Computed values

PBEsol gives Cu substituting for Zr in HfSnZr2O6S2 (space group Fmm2) (1 in 4) a net spin magnetisation per cell of 1 Bohr magnetons and a maximum local spin moment of 0.500 Bohr magnetons.
PBEsol gives Cu incorporated on the Pb sublattice (site 2 of 2) in Pb₃ZrTi₂O₉ (space group Pmm2, #25) (1 in 6) a net spin magnetisation per cell of 1 Bohr magnetons and a maximum local spin moment of 0.558 Bohr magnetons.
revPBE gives a neutral Hf monovacancy (site 1 of 3) in ordered Hf₀.₇₅Zr₀.₂₅O₂ (space group P1, #1) (24-atom cell) a net spin magnetisation per cell of 4 Bohr magnetons and a maximum local spin moment of 0.814 Bohr magnetons.
PBE gives Cu incorporated on the Mg sublattice (site 2 of 2) in ordered Mg₀.₂₅Zn₀.₇₅O (space group Cm, #8) (1 in 4) a net spin magnetisation per cell of 1 Bohr magnetons and a maximum local spin moment of 0.566 Bohr magnetons.
r²SCAN+rVV10 predicts that Al incorporated on the Si sublattice in β-silicon nitride (1 in 12) (remark: doubtful: the moment doesn't fit the electron count, so bands are partly filled on this k-mesh) has a net spin magnetisation per cell of 0.777 Bohr magnetons and a maximum local spin moment of 0.157 Bohr magnetons.
PBEsol gives Pb substituting for Ga in InGaO3 (space group R-3) (25% Pb) (remark: doubtful) a net spin magnetisation per cell of 0.438 Bohr magnetons and a maximum local spin moment of 0.109 Bohr magnetons.
PBE+D3(BJ) gives Se incorporated on the Br sublattice in B2 cesium bromide (1 in 16) a net spin magnetisation per cell of 1 Bohr magnetons and a maximum local spin moment of 0.779 Bohr magnetons.